Computed values

- AuIn₄ in C2/m, #12: r2SCAN+rVV10 N(E) within ~0.2 eV of EF 0.377 states/eV per atom
- CaGa₂Sb₂ in R-3m, #166: LAK N(E) within ~0.2 eV of EF 0.043 states/eV per atom
- AgAu in P3m1: DFT-r2SCAN N(E) within ~0.2 eV of EF 0.262 states/eV per atom
- ZrRuNb₂N₄ in P-6m2, #187: DFT (LDA) N(E) within ~0.2 eV of EF 0.471 states/eV per atom
- BeSiCS, 2D form, bilayer, one layer rotated by 180°, S directly above S: PBE+D3 N(E) within ~0.2 eV of EF 0.085 states/eV per atom, interlayer binding energy of the bilayer 0.368 J m-2
- Ta₃Sn in Pm-3n, #223: DFT-r2SCAN N(E) within ~0.2 eV of EF 1.071 states/eV per atom
- Sr₂Pb₃ in P4/mbm, #127, (100)-oriented surface, film thickness 12.6 Å: r2SCAN+D3(BJ) N(E) within ~0.2 eV of EF 0.544 states/eV per atom
- NaCl-type SnSb: DFT-r2SCAN N(E) within ~0.2 eV of EF 0.385 states/eV per atom, mean carrier speed at the Fermi energy 14.46 10⁵ m/s, isotropic shear modulus μ (Hill approximation) 30.56 GPa, Hill-averaged Young's modulus 77.86 GPa, second-order elastic constant C11 131.7 GPa, second-order elastic constant C12 20.25 GPa
- TiSi₂ in I4/mmm, #139: LAK N(E) within ~0.2 eV of EF 0.635 states/eV per atom, mean carrier speed at the Fermi energy 5.260 10⁵ m/s, E − E(Fddd) 206.0 meV/atom
- AlB2-type ZrB₂, -0.5% (10-10) biaxial strain: optB86b-vdW N(E) within ~0.2 eV of EF 0.103 states/eV per atom, energy difference ΔE with respect to the unstrained lattice 1.015 meV/atom, mean in-plane stress σ∥ (positive = tensile) -3.035 GPa
- Ti₂InC MAX phase, at 2.5 GPa: DFT-PBE N(E) within ~0.2 eV of EF 0.304 states/eV per atom
- Pd, at 2 GPa: PBEsol+SOC N(E) within ~0.2 eV of EF 2.035 states/eV per atom, mean carrier speed at the Fermi energy 2.957 10⁵ m/s
- ZrZn in Pm-3m: DFT (LDA) N(E) within ~0.2 eV of EF 0.284 states/eV per atom
- Na in C2/m, #12: DFT-PBE N(E) within ~0.2 eV of EF 0.470 states/eV per atom, mean carrier speed at the Fermi energy 10.06 10⁵ m/s, Drude plasma energy ħω_p averaged over directions 6.035 eV, direction-averaged ρλ 13.98 10⁻¹⁶ Ω m², E − E_bcc -2.07 meV/atom; vs expt.: Na (Im-3m): plasma energy = 5.91 eV (from optical plasma edge, core polarisation neglected)
- hcp Y in P63/mmc, +0.75% biaxial strain in the (11-20) plane: DFT-PBEsol N(E) within ~0.2 eV of EF 1.976 states/eV per atom, mean carrier speed at the Fermi energy 2.548 10⁵ m/s, Drude plasma energy ħω_p averaged over directions 4.046 eV, direction-averaged ρλ 10.10 10⁻¹⁶ Ω m², energy difference ΔE with respect to the unstrained lattice 0.944 meV/atom, mean in-plane stress σ∥ (positive = tensile) 0.662 GPa
- RhO2 in P42/mnm, on the lattice of IrO2: vdW-DF-C09 N(E) within ~0.2 eV of EF 0.637 states/eV per atom
- YGa₂ in P6/mmm, #191: DFT (LDA) N(E) within ~0.2 eV of EF 0.406 states/eV per atom, mean carrier speed at the Fermi energy 6.430 10⁵ m/s
- C15 CaAl₂ in Fd-3m, #227: DFT (LDA) N(E) within ~0.2 eV of EF 0.468 states/eV per atom
- WTiCSi in Pmm2, #25: revTPSS N(E) within ~0.2 eV of EF 0.723 states/eV per atom, mean carrier speed at the Fermi energy 2.643 10⁵ m/s
- Hf₃ZrN₄ in R-3m, #166, +3% (10-10) biaxial strain: rSCAN N(E) within ~0.2 eV of EF 0.293 states/eV per atom
- CuSnO₂ in P4mm, #99: optB88-vdW (remark: doubtful) N(E) within ~0.2 eV of EF 0.452 states/eV per atom, mean carrier speed at the Fermi energy 3.240 10⁵ m/s
- TiNbC in P3m1, #156: DFT-PBEsol N(E) within ~0.2 eV of EF 0.968 states/eV per atom, mean carrier speed at the Fermi energy 2.630 10⁵ m/s, Drude plasma energy ħω_p averaged over directions 4.196 eV, Drude ħω_p (ab-plane component) 4.293 eV, free-carrier plasma energy in the c direction 3.993 eV, direction-averaged ρλ 8.542 10⁻¹⁶ Ω m²
- ZrTiN in Pmn2₁, #31: DFT-PBE N(E) within ~0.2 eV of EF 0.499 states/eV per atom
- α′-Ag₃In in Pm-3m, #221: PBEsol+D3(BJ) (remark: doubtful) N(E) within ~0.2 eV of EF 0.278 states/eV per atom
- TiTaNb₂ in P4mm, #99: DFT-PBE N(E) within ~0.2 eV of EF 1.662 states/eV per atom, mean carrier speed at the Fermi energy 3.871 10⁵ m/s
- α-Ga, at 20 GPa: DFT-PBEsol N(E) within ~0.2 eV of EF 0.140 states/eV per atom, Drude plasma energy ħω_p averaged over directions 5.944 eV, direction-averaged ρλ 17.90 10⁻¹⁶ Ω m²
- LiCu2 in P6/mmm: DFT-r2SCAN N(E) within ~0.2 eV of EF 0.266 states/eV per atom, mean carrier speed at the Fermi energy 10.39 10⁵ m/s, isotropic shear modulus μ (Hill approximation) 23.14 GPa, Hill-averaged Young's modulus 63.71 GPa, second-order elastic constant C11 155.4 GPa, second-order elastic constant C12 75.89 GPa
- ZrNb₂C₃ in P-3m1, #164: DFT-PBEsol N(E) within ~0.2 eV of EF 0.314 states/eV per atom, Drude plasma energy ħω_p averaged over directions 5.496 eV, Drude ħω_p (ab-plane component) 5.557 eV, free-carrier plasma energy in the c direction 5.371 eV, direction-averaged ρλ 11.17 10⁻¹⁶ Ω m², in-plane ρλ product 11.02 10⁻¹⁶ Ω m²
- Al₂Pt in I4/mmm, #139: DFT-PBEsol N(E) within ~0.2 eV of EF 0.239 states/eV per atom, mean carrier speed at the Fermi energy 9.525 10⁵ m/s, isotropic shear modulus μ (Hill approximation) 45.29 GPa, Hill-averaged Young's modulus 124.0 GPa, ν_VRH 0.369
- InSe in Fm-3m, #225, lattice fixed to that of InTe: DFT-r2SCAN N(E) within ~0.2 eV of EF 0.596 states/eV per atom, mean carrier speed at the Fermi energy 6.954 10⁵ m/s, Drude plasma energy ħω_p averaged over directions 5.450 eV, direction-averaged ρλ 12.52 10⁻¹⁶ Ω m²
- GeP₃ in R-3m, #166, lattice fixed to that of SnP₃: LDA (VWN) N(E) within ~0.2 eV of EF 0.251 states/eV per atom
- TaNbSe₅ in Pm, #6: RPBE N(E) within ~0.2 eV of EF 0.590 states/eV per atom